{"compound": "TbRu2B2", "space_group": "I4/mmm", "system": "[110] axis strained uniaxially by -1.5%", "method": "DFT (r2SCAN)", "frequency of the lowest Γ-point optical mode (negative values denote imaginary frequencies) [1/cm]": 94.20}
{"compound": "Sc2Te", "space_group": "I4/mmm", "system": "(001) biaxial strain, ε = +3%", "method": "DFT (r2SCAN)", "frequency of the lowest Γ-point optical mode (negative values denote imaginary frequencies) [1/cm]": 84.97}